Computed values

Within BEEF-vdW, MgRh2Al in P4/mmm, tetragonal is found to have a volume of the unit cell (4 atoms) of 57.32 Å³.

Within PET-MAD-S 1.6 (machine-learned potential), YScCdAg in P4mm, tetragonal is found to have a cell volume (Z = 1) of 91.45 Å³.

BaSr2Eu2Cl10 in I4/mmm, tetragonal was studied in r2SCAN+rVV10, where its unit-cell volume (30 atoms) equals 857.1 Å³.

LaGaSe2 in Cm, monoclinic was studied in PBE0, where its volume of the conventional unit cell (16 atoms) equals 396.1 Å³ and its volume per atom equals 24.75 Å³.

Within DFT (r2SCAN), InGaAl2P4 in I-4, tetragonal is found to have a unit-cell volume of 346.3 Å³ and a number of formula units Z of 2.

Sr2PdPt3 in R-3m, rhombohedral was studied in DFT-PBEsol, where its cell volume V (hexagonal axes) equals 351.7 Å³ and its number of formula units Z equals 3.

SrLaPt2P2 in P-3m1, trigonal was studied in PET-MAD-S 1.6 (machine-learned potential), where its conventional cell volume (6 atoms) equals 130.4 Å³.

RuPt3Ni4Ge4 in P3m1, trigonal was studied in DFT (r2SCAN) (remark: doubtful: it relaxed to a cell whose proportions differ from the given one's by over 8%), where its unit cell volume (Z = 1) equals 170.5 Å³.

Within SOGGA, In3B2NAs4 in R3m is found to have a unit cell volume (hexagonal axes) of 569.5 Å³ and a number of formula units Z of 3.

Within PET-OMat-S (machine-learned potential), Sn5Se7 in C2/m is found to have a unit cell volume (24 atoms) of 676.7 Å³ and a volume per atom of 28.20 Å³.

Within r2SCAN+rVV10, InTiSBr5 in P-1, triclinic is found to have a unit cell volume (Z = 2) of 457.1 Å³.

Within DFT-PBEsol, TaNiP in Pnma, orthorhombic is found to have a unit-cell volume (Z = 4) of 151.2 Å³ and a volume per atom of 12.60 Å³.

LiNi2GaO4 in Cmmm, orthorhombic was studied in r2SCAN+U, where its unit-cell volume (16 atoms) equals 144.0 Å³ and its volume per atom equals 9.000 Å³.

Within PET-OMat-S (machine-learned potential), FeCo2PdB4 in P-1 is found to have a volume of the unit cell of 135.7 Å³ and a number of formula units Z of 2.

Na2(NO2)(NO3) in C2 was studied in DFT-PBEsol, where its conventional cell volume (18 atoms) equals 236.3 Å³.

Ba5VSn4O15 in Cmmm, orthorhombic was studied in PBE+U, where its volume of the conventional unit cell equals 711.5 Å³, its number of formula units Z equals 2 and its volume per atom equals 14.23 Å³.

Y2Co2Zn in Immm was studied in DFT-PBEsol, where its cell volume V (Z = 2) equals 175.1 Å³.

Mg3Cd in P6_3/mmc, hexagonal was studied in AM05, where its unit-cell volume equals 170.5 Å³ and its number of formula units Z equals 2.

Within MACE-MPA-0 (machine-learned potential), SrRh2Zn2 in I4/mmm, tetragonal is found to have a unit cell volume of 198.5 Å³ and a number of atoms in the cell of 10.

Na6PO5Br in F-43m, cubic was studied in SG4, where its unit-cell volume equals 841.6 Å³, its number of formula units Z equals 4 and its volume per atom equals 16.18 Å³.

Within DFT (r2SCAN), BaCu2Zn2 in C2/c, monoclinic is found to have a unit-cell volume (20 atoms) of 424.6 Å³ and a volume per atom of 21.23 Å³.

rhombohedral perovskite LaMnO3 was studied in DFT-PBE, where its volume of the conventional unit cell (hexagonal axes) equals 365.4 Å³ and its number of atoms in the cell equals 30.

Within DFT-PBE, Zr2Ge2PCl in P4mm, tetragonal is found to have a unit cell volume of 110.3 Å³ and a number of atoms in the cell of 6.

La2Ni2AsP in Amm2, orthorhombic was studied in vdW-DF2, where its volume of the conventional unit cell equals 260.4 Å³, its number of atoms in the cell equals 12 and its volume per atom equals 21.70 Å³.